Simulation summary

KMgH3 (potassium magnesium hydride) (No. 221), temp. 600 K; r²SCAN; third- to second-order force ratio F_3/F_2 in percent at classical thermal displacements: 25; percentage contribution of four-phonon processes to the scattering of heat-carrying phonons: 14; percentage of κ_lat carried by phonon coherences: 8
GdYIn2Al4 (No. 123), m/n superlattice, m = 1, n = 1; PBEsol; aggregate shear-wave velocity V_S: 3.077 km s⁻¹; θ_D from the mean sound velocity: 368.9 K
Ba2PtAg (No. 11); r²SCAN; elastic tensor component C46: -0.7 GPa
NbVNiRh (No. 47); r²SCAN; real part of the dielectric function at 633 nm: -5.5; imaginary dielectric function ε_2(633 nm): 30
alpha-Na2PtO3 (No. 15); r²SCAN; Na rms displacement from equilibrium along a, ⟨u_a²⟩^(1/2), at 298 K: 0.094 Å; RMS atomic displacement (Na, b axis, 298 K): 0.096 Å; root mean square atomic displacement (Na, ∥ c, 298 K): 0.095 Å; Pt rms displacement from equilibrium along a, ⟨u_a²⟩^(1/2), at 298 K: 0.053 Å; RMS atomic displacement (Pt, b axis, 298 K): 0.053 Å; root mean square atomic displacement (Pt, ∥ c, 298 K): 0.060 Å
Hf2ZrGa3Al6 (No. 69), under biaxial strain of +1.6% in the (001) plane; PBEsol; lowest q = 0 optical phonon frequency ν_opt (minus sign if imaginary): 70.71 cm⁻¹
Ru2GaAlGe (No. 63); r2SCAN-L; net magnetic moment μ: 0.00 Bohr magnetons per atom
In4GeSe4 (Pa-3); r²SCAN; E_f: -0.59 eV/atom
Zn7In5N8 (P3m1); HSE06; calculated bandgap: 0.34 eV
Sr7Nb6O21(0001) slab (No. 148), top layer Sr, then 3 O; r²SCAN; specific surface energy: 0.78 J/m^2
TiTaMnNi (F-43m), +0.5% biaxial strain in the (001) plane; HSE06; lowest q = 0 optical phonon frequency ν_opt (minus sign if imaginary): 162.7 cm⁻¹
Ca2Rh4ZnGa3 (P-4m2); r²SCAN (remark: metallic, and in good metals electrons carry most of the heat); Pugh's ductility index (B/G): 3.60; longitudinal acoustic velocity: 4.69 km s⁻¹; transverse speed of sound: 2.11 km s⁻¹; average sound velocity: 2.38 km s⁻¹; T_D: 271 K; minimum phonon thermal conductivity: 0.72 W m⁻¹ K⁻¹
TaAu5 (P4/mmm); r²SCAN; Ta 5d PDOS per atom integrated over occupied states: 4.1; occupied Ta 5d band center relative to the Fermi level: -2.66 eV; Au 5d PDOS per atom integrated over occupied states: 9.7; occupied Au 5d band center relative to the Fermi level: -4.55 eV
ZrTi2Nb (No. 123); r²SCAN; Zr 4d contribution to N(E_F) in states per eV per Zr atom: 0.80; Ti 3d contribution to N(E_F) in states per eV per Ti atom: 0.88; Nb 4d contribution to N(E_F) in states per eV per Nb atom: 0.49
AlSnSbO6 (No. 163), Mg at the Al position, defect formation energy minimized over growth conditions; r2SCAN with HSE06 band edges (remark: further charges may be stable); defect formation energy at mid-gap: 1.74 eV
C5H5NOS (Pna21); r2SCAN+rVV10; avg. Bader vol. (C): 9.2 Å^3; avg. Bader vol. (H): 5.8 Å^3; avg. Bader vol. (O): 18.3 Å^3; avg. Bader vol. (N): 16.1 Å^3; avg. Bader vol. (S): 23.8 Å^3
FeNb2S6 (Cm), -1.6% uniaxial strain along [010]; HSE06+D3; cell parameter a: 5.563 Å; b-axis lattice constant: 9.425 Å; unit cell dimension c: 6.426 Å; density: 4.460 g cm⁻³; average nearest-neighbor distance ⟨d_NN⟩: 2.319 Å; minimum distance from Fe to its nearest neighbors: 2.290 Å
Zn3TeSe2 (Cc), (101) surface, ending in Zn over ZnTeSe2, from the bulk band edges; HSE06; surface electron affinity (EA): 3.67 eV
La2Ir4InGe3 (P-4m2); r²SCAN; Ge 4p contribution to N(E_F) in states per eV per Ge atom: 0.42
ordered Hg0.5Zn0.5Te0.5S0.5 (No. 160); derived from AFQMC on cohesion (with the RPA's size correction); correlation contribution to E_coh: 1.17 eV/atom
InGa2As3 (No. 9); r2SCAN+rVV10; DOS effective mass m_d* of the conduction band: 0.042 mₑ; conduction-band effective DOS at 300 K: 2.1e+17 cm⁻³; ΔE to next CB: 0.56 eV; effective mass of holes: 0.40 mₑ; density of states effective mass of holes: 0.97 mₑ; VB effective density of states at 300 K: 2.4e+19 cm⁻³
Li3BO3 (P21/c), Mg on Li's site, site 4e at 0.41 0.57 0.87, in the growth that favours it most; r2SCAN with HSE06 band edges (remark: further charges may be stable); charge-state +1 formation energy (E_F at the VB maximum): -3.31 eV
Mg3BN3 (magnesium boron nitride) (No. 123), under biaxial strain of -2% in the (001) plane; rSCAN; calculated bandgap: 0.93 eV
Cs2Rb3CuSb2 (No. 166); r2SCAN+rVV10; m_h* (ab plane): 2.1 mₑ; c-axis hole mass m_h,c: 3.2 mₑ